First-principles data

optB88-vdW predicts that T1-Mo₅Si₃ has a magnetic moment per formula unit of 0.00 μB.

optB88-vdW predicts that intermetallic Co₄CuAgAl₂ (Cmmm) (remark: another spin order may be lower) has a magnetic moment per formula unit of 3.93 μB.

LDA+U gives LaLu2TiO6 (P3m1) (remark: another spin order may be lower) a magnetic moment per formula unit of 0.98 μB.

DFT (r2SCAN) gives intermetallic SmMg₃CuCd (Cmmm) (remark: 4f moments left out) a magnetic moment per formula unit of 0.00 μB.

DFT (r2SCAN) predicts that YPO₄ (Cmcm) has a magnetic moment per formula unit of 0.00 μB.

r2SCAN+rVV10 gives Ag₂GeO₃ (P4₂/n) a magnetic moment per formula unit of 0.00 μB.

r2SCAN+rVV10 predicts that cesium scandium neptunium selenide (Cs₄Sc₃NpSe₈) (R3̄m) has a magnetic moment per formula unit of 4.0 μB.

DFT (r2SCAN) gives RaNbO3 (R-3m) a magnetic moment per formula unit of 0.00 μB.

DFT-PBE gives PtNi2TeO6 (R3) (remark: another spin order may be lower) a magnetic moment per formula unit of 4.0 μB.

HSEsol gives SrSbFeMnO6 (R3) (remark: another spin order may be lower) a magnetic moment per formula unit of 8.0 μB.

r2SCAN+rVV10 gives In₃Sn(PF₆)₃Cl₂ (P1) a magnetic moment per formula unit of 0.00 μB.

PBE+U gives AgCoTiO4 (Pnma) a magnetic moment per formula unit of 0.00 μB.